| formula | space group | theory | result |
|---|---|---|---|
| BaTi₃(BO₃)₄ | No. 5 | r2SCAN+U | rms displacement at 298 K (Ba, a) 0.087 Å; rms displacement at 298 K (Ba, b) 0.081 Å; rms displacement at 298 K (Ba, c) 0.087 Å; rms displacement at 298 K (Ti, a) 0.068 Å; rms displacement at 298 K (Ti, b) 0.065 Å; rms displacement at 298 K (Ti, c) 0.068 Å |
| MgV₂O₅ | No. 63 | r2SCAN+U | rms displacement at 298 K (Mg, a) 0.077 Å; rms displacement at 298 K (Mg, b) 0.082 Å; rms displacement at 298 K (Mg, c) 0.097 Å; rms displacement at 298 K (V, a) 0.070 Å; rms displacement at 298 K (V, b) 0.077 Å; rms displacement at 298 K (V, c) 0.062 Å |
| TbBi₂O₄Br | No. 123 | DFT-r2SCAN | rms displacement at 298 K (Tb, c) 0.088 Å; rms displacement at 298 K (Tb, perpendicular to c) 0.069 Å; rms displacement at 298 K (Bi, c) 0.077 Å; rms displacement at 298 K (Bi, perpendicular to c) 0.074 Å; rms displacement at 298 K (O, c) 0.095 Å; rms displacement at 298 K (O, perpendicular to c) 0.079 Å |
| ErAgTe₂ | No. 113 | r2SCAN+rVV10 | rms displacement at 298 K (Ag, c) 0.158 Å; rms displacement at 298 K (Ag, perpendicular to c) 0.156 Å; rms displacement at 298 K (Er, c) 0.104 Å; rms displacement at 298 K (Er, perpendicular to c) 0.106 Å; rms displacement at 298 K (Te, c) 0.106 Å; rms displacement at 298 K (Te, perpendicular to c) 0.108 Å |